First-principles data

rVV10 run on monoclinic strontium oxide SrO4 in P2/m, no. 10 finished: mean distance from the Sr site to its 10 nearest neighbours = 2.606 Å